{"formula": "MnSi", "sg": "P21/c", "case": "double counting: fixed, bands: pbesol, kelvin: 600", "xc": "PBEsol+DMFT at 600 K with a fixed double counting, paramagnetic", "DMFT-calculated electronic gap of the paramagnet [eV]": 0.0, "ratio of the DMFT effective mass to the band mass": 2.00, "Sommerfeld coefficient γ per formula unit from DMFT [mJ/(mol K²)]": 14.0, "largest long-lived local moment of the paramagnet along a single axis from dynamical mean-field theory [μB]": 0.90, "largest DMFT instantaneous local moment m_inst along the spin quantisation axis [μB]": 2.09, "observed": "MnSi (P213): band gap 0 eV (a metal, no gap), Sommerfeld coefficient 36 mJ/(mol K²) (from C/T extrapolated to 0 K)"}